First-principles data

Task: estimate the r2SCAN meta-GGA result for Li6Hf2O7 (C2/c, monoclinic).
Answer: energy above hull (E_hull) 0.0 meV/atom, cohesion energy 5.62 eV/atom, mass density 5.52 g/cc and formation energy with SOC -2.818 eV/atom

Task: estimate the r2SCAN+rVV10 result for MnTe (Pnma).
Answer: energy above hull (E_hull) 45 meV/atom, cohesion energy 3.51 eV/atom, mass density 5.09 g/cc and formation energy with SOC -0.514 eV/atom
When MnTe (P63/mmc) is measured, the cohesive energy is 585 kJ/mol (heats of formation) and the formation enthalpy is -26.6 kcal/mol, or -0.577 eV/atom (298 K, calorimetry). When MnTe (hexagonal, P63/mmc) is measured, the density is 6.2 g/cm³.